Computed values

Compound	Symmetry	System	Method	Superconducting temperature by isotropic Eliashberg theory in r2SCAN, with any correction for spin-orbit coupling [K]
Ca2Mo2C3	C2/m	spin-orbit: if heavy	isotropic Eliashberg theory in r²SCAN	0.8